Computed values

Formula, Space group, Method, Remark, Result
Pd2LiF5, "C2/c, #15", DFT-r2SCAN, -, net magnetic moment 0.00 μB/formula unit
FeGeO3, "C2/c, #15", DFT (LDA), other calculations of this phase find no net moment, net moment per formula unit 4.00 μB
TlCuF4, "R-3m, #166", DFT-PBEsol, -, total magnetic moment 0.40 μB/formula unit
K2MnTeO6, P-6m2, r2SCAN+U, -, net moment 0.00 μB/formula unit
Bi4Ag2PdLa2, "P4/nmm, #129", r2SCAN+rVV10, -, total spin moment per formula unit 0.00 μB
K2Pt2Sn, C2/c, r2SCAN+rVV10, -, magnetic moment 0.00 μB/formula unit
In2CuAsS2, "I-4m2, #119", DFT-HSE06, -, net magnetic moment 0.00 μB/formula unit
PbNa2TeO6, "R-3, #148", DFT-r2SCAN, -, net magnetic moment 0.00 μB per formula unit
Pu4BiPb3, Pm-3m, DFT-PBEsol, not the ground state, magnetic moment per formula unit 21.35 μB
MoO2, "I4_1/amd, #141", r2SCAN+U, -, total magnetic moment 2.00 μB/formula unit
Sc2MgS4 thiospinel, -, DFT-r2SCAN, -, total spin moment 0.00 μB per formula unit
TlSbSe2, Pm, r2SCAN+rVV10, -, total spin moment per formula unit 0.00 μB
Ge2Te3, "P-31m, #162", DFT-HSE06, -, magnetic moment per formula unit 0.00 μB
SnMnCa, "P4/nmm, #129", DFT-HSE06, -, net moment per formula unit 0.00 μB
V7MgO12, "P1, #1", DFT-r2SCAN, another spin order may be lower, net moment per formula unit 3.0 μB
AlSiCN, "Pca2_1, #29", DFT-r2SCAN, -, net moment 0.00 μB/formula unit
Y2Cu3As4, R-3m, r2SCAN+rVV10, -, magnetic moment 0.00 μB/formula unit
Fe2ReYSi2, "Cmmm, #65", DFT-PBE, another spin order may be lower, total magnetic moment per formula unit 3.28 μB
Rb2TlInTe4, I-42m, r2SCAN+rVV10, -, magnetic moment 0.00 μB/formula unit
PbPdYb2, "Fm-3m, #225", DFT-PBE, -, net magnetic moment 0.00 μB/formula unit
CoCuRu, "Imm2, #44", DFT-r2SCAN, another spin order may be lower, net moment per formula unit 2.90 μB
ScGeSi, "Cmcm, #63", DFT-r2SCAN, -, magnetic moment 0.00 μB per formula unit
FeRu, Pm-3m, MS2, other calculations of this phase find no net moment, magnetic moment 2.64 μB/formula unit
BiSnCdSr2Na, "P3m1, #156", r2SCAN+rVV10, -, magnetic moment per formula unit 0.00 μB
CuLa16Si11, "P-4, #81", DFT-r2SCAN, the magnetic order is undecided, total spin moment 1.56 μB/formula unit
tetragonal Na3PS4, -, DFT-PBE, -, total magnetic moment per formula unit 0.00 μB
HfCs2F6, "P-62m, #189", HSEsol, -, net magnetic moment 0.00 μB/formula unit
Na2GaIO6, P21/c, HSEsol, -, magnetic moment 0.00 μB/formula unit
NiAgF4, "P2_1/c, #14", DFT-r2SCAN, the magnetic order is undecided, magnetic moment per formula unit 1.00 μB
G-phase Al16Co7Ti6, -, DFT-r2SCAN, -, total spin moment per formula unit 3.73 μB
Pd3YSi2, "Imma, #74", DFT-r2SCAN, -, net magnetic moment per f.u. 0.00 μB
CrZnCuF6, "P-31c, #163", DFT-r2SCAN, another spin order may be lower, magnetic moment 3.00 μB per formula unit